{"compound": "CaFeF5", "space_group": "P21/c", "system": "neutral Ca vacancy, Ca-rich", "method": "r²SCAN+U", "change of net moment [μB]": 2}
{"compound": "V2CaO4", "space_group": "P21/c", "system": "neutral vacancy on the calcium sublattice, calcium-rich environment", "method": "r²SCAN+U", "change of net moment [μB]": 2}
{"compound": "Ruddlesden–Popper FeSr2O3F", "system": "neutral vacancy on the fluorine sublattice, fluorine-rich environment", "method": "r²SCAN+U", "remark": "ends as O on F's site beside a vacancy of O", "change of net moment [μB]": 1}
{"compound": "SrTeO3 (strontium tellurite)", "space_group": "P21/c", "system": "neutral vacancy on the tellurium sublattice, tellurium-rich environment", "method": "r2SCAN", "change of net moment [μB]": 0.0}
{"compound": "wolframite-type magnesium molybdate", "space_group": "P2/c", "system": "neutral vacancy on the magnesium sublattice, magnesium-rich environment", "method": "r2SCAN", "change of net moment [μB]": 0.0}
{"compound": "CaTi5O11", "space_group": "Pnma", "system": "neutral Ca vacancy, Ca-rich", "method": "r2SCAN", "change of net moment [μB]": 0.0}